According to HSE06 hybrid DFT, Li2CuTaO4 (No. 13) has a theoretical least direct gap of 3.64 eV.
According to PET-OMAD-S (machine-learned potential), Pb3SiO8 (No. 71) has a volume of 12.5 Å³/atom.